MnCoSn₄ (I422) / DFT (r2SCAN) / energy above hull: 126 meV/atom / cohesive energy: 3.44 eV/atom / states at Fermi level: 0.26 per eV per atom / unenhanced Sommerfeld coefficient: 3.60 mJ/(mol K²) / density: 8.38 g/cm³ / formation energy with spin-orbit coupling: 0.063 eV/atom
CrMnRhGa (F-43m) / DFT (r2SCAN) / energy above hull: 0.0 meV/atom / cohesive energy: 4.19 eV/atom / states at Fermi level: 0.37 per eV per atom / unenhanced Sommerfeld coefficient: 3.48 mJ/(mol K²) / density: 8.41 g/cm³
WRhP2 (P63/mmc) / DFT (r2SCAN) / energy above hull: 58 meV/atom / cohesive energy: 5.60 eV/atom / states at Fermi level: 0.44 per eV per atom / unenhanced Sommerfeld coefficient: 4.16 mJ/(mol K²) / density: 10 g/cm³ / formation energy with spin-orbit coupling: -0.531 eV/atom
VMnAl2, (110) film, about 12 Å thick, with Ga for the outermost Al / PBEsol+DMFT / electronic heat capacity coefficient γ: 16.040 mJ/(mol K²)
Rb (Fm-3m) / DFT (r2SCAN) / energy above hull: 0.0 meV/atom / cohesive energy: 0.75 eV/atom / states at Fermi level: 0.84 per eV per atom / unenhanced Sommerfeld coefficient: 1.98 mJ/(mol K²) / density: 1.49 g/cm³ [observed: Rb (Im-3m): cohesive energy 0.85 eV per atom; Rb (bcc, Im-3m): density 1532 kg/m³ (293 K); Rb (phase not stated): Sommerfeld coefficient 2.43 mJ/(mol K²) (rough value, low-temperature heat capacity)]
RbLaCu2P2 (P-3m1) / DFT (r2SCAN) / energy above hull: 0.0 meV/atom / cohesive energy: 4.03 eV/atom / states at Fermi level: 0.13 per eV per atom / unenhanced Sommerfeld coefficient: 1.80 mJ/(mol K²) / density: 5.10 g/cm³
Sr₂Au₂Ga (C2/c) / DFT (r2SCAN) / energy above hull: 67 meV/atom / cohesive energy: 3.35 eV/atom / states at Fermi level: 0.64 per eV per atom / unenhanced Sommerfeld coefficient: 7.55 mJ/(mol K²) / density: 8.19 g/cm³ / formation energy with spin-orbit coupling: -0.704 eV/atom
MnCo₄Zn₂ (Cmmm) / DFT (r2SCAN) / energy above hull: 86 meV/atom / cohesive energy: 3.59 eV/atom / states at Fermi level: 0.69 per eV per atom / unenhanced Sommerfeld coefficient: 11.34 mJ/(mol K²) / density: 8.02 g/cm³
Pd₅Pt₄Zn (Pmmm) / DFT (r2SCAN) / energy above hull: 35 meV/atom / cohesive energy: 4.61 eV/atom / states at Fermi level: 1.37 per eV per atom / unenhanced Sommerfeld coefficient: 32.3 mJ/(mol K²) / density: 15.36 g/cm³ / formation energy with spin-orbit coupling: -0.147 eV/atom
Pt₃Zn₁₀ (Cm) / DFT (r2SCAN) / energy above hull: 8 meV/atom / cohesive energy: 2.85 eV/atom / states at Fermi level: 0.23 per eV per atom / unenhanced Sommerfeld coefficient: 7.2 mJ/(mol K²) / density: 11.05 g/cm³ / formation energy with spin-orbit coupling: -0.393 eV/atom
ScNb₂B₆ (P6/mmm) / DFT (r2SCAN) / lowest optical phonon at the zone centre (negative if imaginary): 228.7 cm⁻¹ / mean linear thermal expansion coefficient at 300 K: 5.340 10⁻⁶/K / mean Grüneisen parameter at 300 K: 1.518 / heat capacity at constant pressure at 300 K: 142.38 J/(mol K) / entropy at 298.15 K: 102.69 J/(mol K)
PaRuPH (P4/nmm) / DFT (r2SCAN) / energy above hull: 0.0 meV/atom / cohesive energy: 5.51 eV/atom / states at Fermi level: 0.55 per eV per atom / unenhanced Sommerfeld coefficient: 5.24 mJ/(mol K²) / density: 11.01 g/cm³ / formation energy with spin-orbit coupling: -0.925 eV/atom
Li₃U₂ZrS₆ (C2/m) / DFT (r2SCAN) / energy above hull: 51 meV/atom / cohesive energy: 4.98 eV/atom / states at Fermi level: 0.31 per eV per atom / unenhanced Sommerfeld coefficient: 8.8 mJ/(mol K²) / density: 5.43 g/cm³ / formation energy with spin-orbit coupling: -1.719 eV/atom
chi-WCo₃ / DFT (r2SCAN) / specific heat at 300 K: 0.262 J/(g K) / electrons part of heat capacity: 1.6 J/(mol K)
Ni₇Sn (P-6m2), (0001) biaxial strain, ε = -3.6% / PBEsol+DMFT / electronic heat capacity coefficient γ: 82.96 mJ/(mol K²)
YCoC (P4₂/mmc) / r2SCAN, quasi-harmonic to first order, at constant pressure, with the electrons' part, if any / heat capacity at constant pressure at 300 K by r2SCAN: 61.2 J/(mol K)